Calculated properties

* FeB-type HfSi, 2p core orbital of silicon, reference: silicon, in space group 227: r2SCAN meta-GGA Fermi-level-referenced binding energy (BE) 98.96 eV, BE shift 0.17 eV, initial-state contribution to the binding energy shift 0.35 eV, final-state contribution to the core-level shift -0.19 eV